First-principles data

crystal & space group & case & theory & remark & defect formation energy [eV] \\
\hline
HfTaS2Te2 & P3m1 & neutral S-site vacancy (next to 3 Ta), supercell size: 24 atoms, reference: pure elements & HSE06+D3(BJ) & doubtful: it includes the strain energy of another functional's geometry & 3.0 \\
tetragonal Li$_4$SSe & P4/mmm, #123 & neutral point defect $\mathrm{V_{S}}$, 48-atom supercell, elemental reference states & optB88-vdW & doubtful: it includes the strain energy of another functional's geometry & 5.2 \\
rhombohedral Mg$_2$P$_2$Se$_6$ & R-3, #148 & neutral point defect $\mathrm{V_{P}}$, in the phosphorus-rich limit & r2SCAN+rVV10 & ends as Se on P's site beside a vacancy of Se & 2.8 \\
tetragonal SrPt$_2$GaGe & P4/nmm, #129 & neutral point defect $\mathrm{Ga_{i}}$, 30-atom supercell, elemental reference states & r²SCAN & - & 1.3 \\
monoclinic NbTe2 & C2/m & neutral Te vacancy, site 4i at 0.3 0 0.38, Te-rich & r2SCAN+rVV10 & - & 2.2 \\
TiNi7 & P-6m2 & neutral Ti-on-Ni antisite (site 1 of 3), 24-atom cell, Ni-rich & GAM & doubtful: it includes the strain energy of another functional's geometry & -0.7 \\
monoclinic Y$_4$Sc$_3$InN$_8$ & P2/m, #10 & neutral point defect $\mathrm{V_{N}}$ (site 2 of 4), 32-atom supercell, elemental reference states & HSE06 & doubtful: it includes the strain energy of another functional's geometry & 3.8 \\
orthorhombic YbCu$_4$Al$_8$ & Immm, #71 & neutral point defect $\mathrm{Cu_{Al}}$ (10-fold site), 26-atom supercell, elemental reference states & MACE-MPA-0 (machine-learned potential) & - & -0.3 \\
tetragonal MgYAu$_2$ & P4/mmm, #123 & neutral point defect $\mathrm{V_{Au}}$, 32-atom supercell, elemental reference states & r²SCAN & - & 1.6 \\
tetragonal Ru$_5$CoAl$_6$ & P4/mmm, #123 & neutral point defect $\mathrm{V_{Ru}}$ (site 1 of 3), 24-atom supercell, elemental reference states & PET-OMat-S (machine-learned potential) & - & 1.1 \\
rhombohedral In$_5$Ga$_2$As$_2$Sb$_5$ & R3m, #160 & neutral point defect $\mathrm{V_{In}}$ (site 4 of 5), 42-atom supercell, elemental reference states & LDA & doubtful: it includes the strain energy of another functional's geometry & 2.4 \\
orthorhombic YMnSi & Pnma, #62 & neutral point defect $\mathrm{Si_{Mn}}$, 24-atom supercell, elemental reference states & PET-OMat-S (machine-learned potential) & - & -0.3 \\
tetragonal LiBeVO$_4$ & I-4, #82 & neutral point defect $\mathrm{Va_{O}}$, in the oxygen-rich limit & PBE0 & - & 5.2 \\
tetragonal Ba$_9$SrCa$_2$ & P4/mmm, #123 & neutral point defect $\mathrm{Ba_{Ca}}$, 24-atom supercell, elemental reference states & r²SCAN & - & 0.0 \\
trigonal Y$_3$Ir$_2$NiAl$_3$ & P31m, #157 & neutral point defect $\mathrm{V_{Y}}$, 27-atom supercell, elemental reference states & PBEsol & - & 4.0 \\
ScVPd14 & P4/mmm & neutral Pd vacancy (site 1 of 5), 32-atom cell, from the pure elements & r2SCAN+rVV10 & doubtful: it includes the strain energy of another functional's geometry & 1.7 \\
cubic Y$_4$AsSe$_3$ & Pm-3m, #221 & neutral point defect $\mathrm{V_{Y}}$, 1a position, fractional coordinates 0, 0, 0, yttrium-rich environment & r²SCAN & - & 0.6 \\
yavapaiite-type BaHf(PO$_4$)$_2$ & - & neutral point defect $\mathrm{V_{O}}$, Wyckoff position 4i (0.31, 0, 0.9), O-rich limit & r²SCAN & - & 4.7 \\
rhombohedral Sc$_8$C$_3$Se$_4$O & R-3m, #166 & neutral point defect $\mathrm{V_{Sc}}$ (next to 3 C), 32-atom supercell, elemental reference states & PBEsol & - & 5.3 \\
hexagonal GaAlTe$_2$ & P6$_3$mc, #186 & neutral point defect $\mathrm{V_{Al}}$, in the aluminum-rich limit & r2SCAN+rVV10 & - & 1.7 \\
orthorhombic Zr$_3$TaSi$_2$ & Fmm2, #42 & neutral point defect $\mathrm{V_{Ta}}$, 36-atom supercell, elemental reference states & LDA & doubtful: it includes the strain energy of another functional's geometry & 3.8 \\
SrCuInS3 & Cmcm & neutral In-on-Sr antisite, 36-atom cell, from the pure elements & AM05 & doubtful: it includes the strain energy of another functional's geometry & 4.0 \\
rhombohedral CrGa$_2$AlO$_6$ & R3, #146 & neutral point defect $\mathrm{V_{Ga}}$ (site 1 of 2), 40-atom supercell, elemental reference states & HSE06 & doubtful: it includes the strain energy of another functional's geometry & 7.4 \\
LaPt3Al2 & Cmcm & neutral La vacancy, 24-atom cell, from the pure elements & PBEsol & - & 4.8 \\